When CaBr2 (Pnnm) is measured, the density is 3.35 g/cm³ (298 K) and the cohesive energy is 259.9 kcal/mol. With r2SCAN, we obtain for CaBr2 (space group Pnma) a ρ of 3.95 g/cc, an energy relative to competing phases of 76 meV/atom and a crystal binding energy relative to isolated atoms of 3.82 eV/atom.